Computed values

r²SCAN gives CaMg2Pd2Ge2 (space group R-3m) a unscreened plasma energy of free electrons of 4.69 eV, a least unscreened plasma energy over polarisations of 1.34 eV, a lowest plasmon of 13.98 eV, a plasmonic quality −ε1/ε2 at 633 nm of 0.55 and a sunlight absorbed by an opaque piece of 41 %.
r²SCAN predicts that tetragonal UCoP2 (space group P4/nmm) has a unscreened plasma energy of free electrons of 3.27 eV, a least unscreened plasma energy over polarisations of 1.30 eV, a lowest plasmon of 18.19 eV, a sunlight absorbed by an opaque piece of 46 %, a daylight through a 10 nm film of 24 % and a width of hyperbolic range of 0.00 eV.
r²SCAN gives orthorhombic BaCoSi2 (space group Pmmn) a unscreened plasma energy of free electrons of 3.60 eV, a least unscreened plasma energy over polarisations of 1.11 eV, a lowest plasmon of 12.57 eV, a plasmonic quality −ε1/ε2 at 633 nm of 0.14 and a sunlight absorbed by an opaque piece of 50 %.
r2SCAN+rVV10 gives MgRh2Bi4 (space group R-3m) a unscreened plasma energy of free electrons of 4.25 eV, a least unscreened plasma energy over polarisations of 3.13 eV, a lowest plasmon of 15.47 eV, a plasmonic quality −ε1/ε2 at 633 nm of 0.34, a sunlight absorbed by an opaque piece of 38 % and a daylight through a 10 nm film of 25 %.
r²SCAN gives Zr3Ir2Zn (space group P4/mmm) a unscreened plasma energy of free electrons of 4.90 eV, a least unscreened plasma energy over polarisations of 3.39 eV, a lowest plasmon of 15.30 eV, a plasmonic quality −ε1/ε2 at 633 nm of 0.24, a sunlight absorbed by an opaque piece of 39 % and a daylight through a 10 nm film of 26 %.
r²SCAN predicts that YZrAl4 (space group F-43m) has a unscreened plasma energy of free electrons of 2.78 eV, a lowest plasmon of 15.43 eV, a sunlight absorbed by an opaque piece of 42 %, a daylight through a 10 nm film of 15 % and a mean interband ε2 from 800 to 2500 nm of 32.
r²SCAN predicts that tetragonal NbNi9Ga2 (space group P4/mmm) has a unscreened plasma energy of free electrons of 2.51 eV, a least unscreened plasma energy over polarisations of 2.24 eV, a lowest plasmon of 17.29 eV, a plasmonic quality −ε1/ε2 at 633 nm of 0.33, a sunlight absorbed by an opaque piece of 35 % and a daylight through a 10 nm film of 17 %.
r²SCAN predicts that Pd6PtGe2 (space group R-3m) has a unscreened plasma energy of free electrons of 3.77 eV, a least unscreened plasma energy over polarisations of 3.00 eV, a plasmonic quality −ε1/ε2 at 633 nm of 0.37, a sunlight absorbed by an opaque piece of 37 %, a daylight through a 10 nm film of 23 % and a width of hyperbolic range of 0.00 eV.
r²SCAN predicts that La2IrPdZn (space group P4/nmm) has a unscreened plasma energy of free electrons of 3.37 eV, a least unscreened plasma energy over polarisations of 2.02 eV, a lowest plasmon of 11.30 eV, a plasmonic quality −ε1/ε2 at 633 nm of 0.17, a sunlight absorbed by an opaque piece of 43 % and a daylight through a 10 nm film of 26 %.
r²SCAN gives tetragonal Sc5PdIn4 (space group P4/mmm) a unscreened plasma energy of free electrons of 3.90 eV, a least unscreened plasma energy over polarisations of 3.55 eV, a lowest plasmon of 12.66 eV, a sunlight absorbed by an opaque piece of 46 %, a daylight through a 10 nm film of 28 % and a width of hyperbolic range of 0.00 eV.
r²SCAN predicts that orthorhombic La2RhIn (space group Pnma) has a unscreened plasma energy of free electrons of 2.70 eV, a least unscreened plasma energy over polarisations of 2.48 eV, a lowest plasmon of 11.09 eV, a sunlight absorbed by an opaque piece of 45 %, a daylight through a 10 nm film of 28 % and a width of hyperbolic range of 0.00 eV.
r²SCAN gives tetragonal VWMn2 (space group P4/mmm) a unscreened plasma energy of free electrons of 5.31 eV, a least unscreened plasma energy over polarisations of 4.92 eV, a lowest plasmon of 16.77 eV, a sunlight absorbed by an opaque piece of 42 %, a daylight through a 10 nm film of 24 % and a width of hyperbolic range of 0.00 eV.
r²SCAN predicts that hexagonal Hf6CoAs2 (space group P-62m) has a unscreened plasma energy of free electrons of 3.52 eV, a least unscreened plasma energy over polarisations of 1.96 eV, a lowest plasmon of 19.13 eV, a plasmonic quality −ε1/ε2 at 633 nm of 0.04, a sunlight absorbed by an opaque piece of 45 % and a daylight through a 10 nm film of 24 %.
r²SCAN gives ZrZnGa (space group P-6m2) a unscreened plasma energy of free electrons of 3.94 eV, a least unscreened plasma energy over polarisations of 3.02 eV, a lowest plasmon of 15.86 eV, a sunlight absorbed by an opaque piece of 49 %, a daylight through a 10 nm film of 26 % and a width of hyperbolic range of 0.00 eV.
r²SCAN gives hexagonal Ti4CuZnC2 (space group P-6m2) a unscreened plasma energy of free electrons of 3.38 eV, a least unscreened plasma energy over polarisations of 1.66 eV, a lowest plasmon of 13.45 eV, a sunlight absorbed by an opaque piece of 46 %, a daylight through a 10 nm film of 34 % and a width of hyperbolic range of 0.00 eV.
r²SCAN predicts that K2Ga2Sn (space group I4/mmm) has a unscreened plasma energy of free electrons of 1.81 eV, a least unscreened plasma energy over polarisations of 1.45 eV, a lowest plasmon of 10.17 eV, a sunlight absorbed by an opaque piece of 55 %, a daylight through a 10 nm film of 25 % and a width of hyperbolic range of 0.00 eV.
r2SCAN+rVV10 predicts that cubic MgSc5Se8 (space group F-43m) has a unscreened plasma energy of free electrons of 1.90 eV, a lowest plasmon of 17.35 eV, a sunlight absorbed by an opaque piece of 78 %, a daylight through a 10 nm film of 84 % and a mean interband ε2 from 800 to 2500 nm of 1.2.
r²SCAN predicts that orthorhombic SrIn4Ga (space group Cmcm) has a unscreened plasma energy of free electrons of 4.72 eV, a least unscreened plasma energy over polarisations of 4.16 eV, a lowest plasmon of 11.15 eV, a plasmonic quality −ε1/ε2 at 633 nm of 0.75, a sunlight absorbed by an opaque piece of 24 % and a daylight through a 10 nm film of 15 %.
r²SCAN predicts that monoclinic La3RhC4 (space group C2/m) has a unscreened plasma energy of free electrons of 2.16 eV, a least unscreened plasma energy over polarisations of 1.84 eV, a lowest plasmon of 12.99 eV, a plasmonic quality −ε1/ε2 at 633 nm of 0.29, a sunlight absorbed by an opaque piece of 49 % and a daylight through a 10 nm film of 47 %.
r²SCAN predicts that orthorhombic Sc5Rh6Au (space group Immm) has a unscreened plasma energy of free electrons of 4.06 eV, a least unscreened plasma energy over polarisations of 3.68 eV, a lowest plasmon of 10.62 eV, a plasmonic quality −ε1/ε2 at 633 nm of 0.16, a sunlight absorbed by an opaque piece of 44 % and a daylight through a 10 nm film of 33 %.
r²SCAN gives orthorhombic Sn5AsP4 (space group Immm) a unscreened plasma energy of free electrons of 8.55 eV, a least unscreened plasma energy over polarisations of 8.46 eV, a lowest plasmon of 16.33 eV, a sunlight absorbed by an opaque piece of 28 %, a daylight through a 10 nm film of 9 % and a width of hyperbolic range of 0.00 eV.
r²SCAN predicts that tetragonal Sr2CuAu4Sn3 (space group P-4m2) has a unscreened plasma energy of free electrons of 4.55 eV, a least unscreened plasma energy over polarisations of 3.55 eV, a lowest plasmon of 11.25 eV, a plasmonic quality −ε1/ε2 at 633 nm of 0.12, a sunlight absorbed by an opaque piece of 39 % and a daylight through a 10 nm film of 22 %.
r²SCAN gives orthorhombic Cr3Rh2Ir3 (space group Immm) a unscreened plasma energy of free electrons of 4.47 eV, a least unscreened plasma energy over polarisations of 3.59 eV, a plasmonic quality −ε1/ε2 at 633 nm of 0.09, a sunlight absorbed by an opaque piece of 32 %, a daylight through a 10 nm film of 11 % and a width of hyperbolic range of 0.00 eV.
r2SCAN+rVV10 predicts that orthorhombic LiTeI4 (space group Cccm) has a unscreened plasma energy of free electrons of 4.12 eV, a least unscreened plasma energy over polarisations of 0.29 eV, a lowest plasmon of 3.46 eV, a width of clear window above plasmon of 0.00 eV and a sunlight absorbed by an opaque piece of 47 %.